Computed values

Y4Al2O9 (space group P21/c), (110) surface, ending in O (out of 3 O) over Y, 2 O (out of 3 O) and O by r2SCAN meta-GGA -> E − E_VBM of occupied surface states 0.77 eV, energy of the lowest unoccupied surface state below the CBM 0.65 eV, average surface stress (f_xx + f_yy)/2 (positive in tension) 0.7 N/m
In3AlSb4 (space group P-43m), (210) surface, ending in half a plane of In over Sb by r2SCAN+rVV10 -> E − E_VBM of occupied surface states 0.35 eV, average surface stress (f_xx + f_yy)/2 (positive in tension) 0.9 N/m
BaMoO4 (010) surface (space group C2/m, #12), terminated by 2 O (out of MoO2), with Mo (out of MoO2) and Ba beneath by r2SCAN meta-GGA -> E − E_VBM of occupied surface states 0.29 eV, average surface stress (f_xx + f_yy)/2 (positive in tension) 0.3 N/m
C20H12Cd3N14S6 (space group P-1), (001) surface, ending in S (out of NS) over 2 H (out of H2N), C, 2 C, N (out of H2N), CN, H, N (out of NS) and Cd by r2SCAN+rVV10 -> E − E_VBM of occupied surface states 0.44 eV, average surface stress (f_xx + f_yy)/2 (positive in tension) 0.3 N/m
BaAl2Si3O4N4 (space group Cmc21), (110) surface, ending in Ba over N by r2SCAN meta-GGA -> E − E_VBM of occupied surface states 0.29 eV, energy of the lowest unoccupied surface state below the CBM 0.69 eV, average surface stress (f_xx + f_yy)/2 (positive in tension) -0.7 N/m
Na2BaAl4Si4O16 (space group Iba2), (100) surface, ending in O (out of AlO3) over Si, AlO2 (out of AlO3) and 2 O by r2SCAN meta-GGA -> E − E_VBM of occupied surface states 1.68 eV, average surface stress (f_xx + f_yy)/2 (positive in tension) -1.4 N/m
CaZrTeO6 (0001) surface (space group P-31c, #163), terminated by half a layer of Ca, with 3 O beneath by r2SCAN meta-GGA -> E − E_VBM of occupied surface states 0.20 eV, average surface stress (f_xx + f_yy)/2 (positive in tension) -1.1 N/m
AlRuO4 (space group P21/c), (001) surface, ending in 2 O over AlRu by r2SCAN meta-GGA -> E − E_VBM of occupied surface states 0.17 eV, average surface stress (f_xx + f_yy)/2 (positive in tension) 1.6 N/m
BiF3 (space group P-3c1), (10-10) surface, ending in F over BiF, F, F and BiF by r2SCAN meta-GGA -> E − E_VBM of occupied surface states 0.12 eV, energy of the lowest unoccupied surface state below the CBM 0.39 eV, average surface stress (f_xx + f_yy)/2 (positive in tension) 0.6 N/m